Computed values

Within DFT (PBEsol), Si<sub>2</sub>Ge<sub>3</sub> [Imma, No. 74] is found to have a conventional cell volume of 431.3 Å³ and a number of formula units Z of 4.
Within r2SCAN+rVV10, Ag<sub>2</sub>CsBrCl<sub>2</sub> [P2<sub>1</sub>/m, No. 11] is found to have a conventional cell volume of 345.5 Å³ and a number of atoms in the cell of 12.
GePb<sub>2</sub>Si<sub>2</sub>C<sub>4</sub>Sn [P1, No. 1] was studied in DFT (r2SCAN), where its conventional cell volume equals 161.9 Å³ and its number of formula units Z equals 1.
Within WC, K2Li2STe [P4mm] is found to have a conventional cell volume of 150.7 Å³ and a number of formula units Z of 1.
TiSrN<sub>2</sub> [P4/nmm, No. 129] was studied in MACE-MPA-0+D3(BJ) (machine-learned potential), where its conventional cell volume (8 atoms) equals 115.9 Å³.
Within PET-OMat-S (machine-learned potential), Li<sub>2</sub>H<sub>2</sub>SbCl [Pm, No. 6] is found to have a conventional cell volume (6 atoms) of 114.6 Å³.
GaMg [Cmcm, No. 63] was studied in PET-MAD-S 1.6 (machine-learned potential), where its conventional cell volume equals 157.7 Å³ and its number of atoms in the cell equals 8.
VTa<sub>3</sub>C<sub>4</sub> [Pm-3m, No. 221] was studied in DFT (PBEsol), where its conventional cell volume equals 84.42 Å³ and its number of formula units Z equals 1.